DFT results

MACE-MPA-0 (machine-learned potential) predicts that NaBaBiWO6 (space group F-43m) has a unit cell volume (Z = 4) of 629.7 Å³.
DFT-PBE predicts that ordered In0.5Ga0.5N (space group Ima2) has a conventional cell volume of 443.8 Å³, a number of atoms in the cell of 32 and a volume per atom of 13.87 Å³.
DFT-r2SCAN gives SrAu10In2 (space group Fmmm) a unit cell volume of 1051 Å³, a number of formula units Z of 4 and a volume per atom of 20.21 Å³.
SevenNet-l3i5 (machine-learned potential) predicts that LaScAl2O6 (space group R32) has a volume of the unit cell (hexagonal axes, 30 atoms) of 314.9 Å³.
DFT-r2SCAN gives SrCu2SiSe4 (space group I-42m) a unit cell volume of 367.0 Å³ and a number of formula units Z of 2.
HSE06+D3(BJ) predicts that CaThI6 (space group C2/m) has a conventional cell volume (Z = 2) of 668.8 Å³.
rigid-ion Morse (force field) gives tetragonal SrTiO3 (space group I4/mcm) (remark: doubtful) a unit-cell volume (20 atoms) of 241.4 Å³.
r2SCAN+rVV10 predicts that SrNi4O8 (space group R-3m) has a unit cell volume (hexagonal axes) of 490.1 Å³ and a number of atoms in the cell of 39.
DFT-PBEsol predicts that CoRh (space group P4/nmm) has a cell volume V (Z = 2) of 48.32 Å³.
DFT-PBE predicts that In3NAsSb (space group P1) has a cell volume V (6 atoms) of 156.8 Å³.
DFT-r2SCAN predicts that Ga4NAs2Sb (space group I-42m) has a unit cell volume of 326.6 Å³ and a number of atoms in the cell of 16.
MACE-MPA-0 (machine-learned potential) predicts that Zr3O (space group P-31c) has a volume of the unit cell (16 atoms) of 291.3 Å³ and a volume per atom of 18.21 Å³.